DFT results

| Compound | Space group | System | Theory | Remark | Result |
|---|---|---|---|---|---|
| P occupying the Si site at the SiO2/Si(111) boundary, graded model | - | 1.95×10¹⁴/cm² | r²SCAN | a nearly equal site gives another shift; an idealized interface; this method failed its lab check | E(impurity at interface) − E(impurity in bulk Si) -0.08 eV |
| Pt2BaSb2 | C2/m, #12 | - | r2SCAN+rVV10 | - | Drude plasma frequency 3.78 eV; rms electron group velocity at EF 5.27 ×10⁵ m/s; resistivity–mean free path product (ρλ) 19.4 ×10⁻¹⁶ Ω m²; minimum plasma frequency 3.05 eV; maximum plasma frequency 4.32 eV; resistivity–mean free path product along the best axis 16.6 ×10⁻¹⁶ Ω m² |